Simulation summary

[PBE+D3(BJ)] cubic mercuric fluoride, -1.6% strain applied along the [111] axis: theoretical lowest direct band-gap energy E_dir = 1.249 eV
[r2SCAN meta-GGA] Mo2WTa in #225: bulk modulus B0 = 270 GPa
[GGA-PBEsol] Sn2CuAg in #164: density of states N(E) averaged over approximately EF ± 0.2 eV = 0.341 states/eV per atom, mean magnitude of the group velocity on the Fermi surface = 10.64 10⁵ m/s, modulus of rigidity (Hill average) = 29.97 GPa, E_VRH = 80.09 GPa, elastic stiffness coefficient c11 = 114.9 GPa, elastic stiffness coefficient c12 = 72.24 GPa
[GGA-PBEsol] PdPtGe in I-4m2: min. optical phonon freq. at Γ (imag. as negative) = 125.3 cm^-1, phonon-limited basal-plane resistivity at 300 K = 7.697 μΩ-cm, 300 K lattice-scattering resistivity along c = 4.263 μΩ-cm, λep = 0.249, mean free path of electrons at 300 K = 22.65 nm